formula & symmetry & system & theory & enthalpy of solution of Sb substituting for Nb [eV] & ΔH$_{sol}$(Sb on Nb site) at saturation [eV] & change in supercell volume on replacing one niobium atom with antimony [Å³] \\
\hline
TaNbC2 & R-3m & dilute Sb solute & DFT (r2SCAN) & 4.77 & 4.77 & 5.0 \\